[r2SCAN, against HSE06's band edges] monoclinic Zn2Be3Te5 (C2), interstitial hydrogen: donor CTL below the CB minimum = 1.94 eV, energy separation between the deepest defect level and the nearest band edge = 0.86 eV, acceptor transition level relative to the valence band maximum = 0.86 eV, defect formation energy of interstitial hydrogen in the +1 charge state for E_F at the top of the valence band = 1.33 eV
[r2SCAN meta-GGA] cubic RbVBr6 (F-43m), +3% strain applied along the [001] axis: strain energy = 0.488 meV per atom, uniaxial normal stress (compression negative) = 0.169 GPa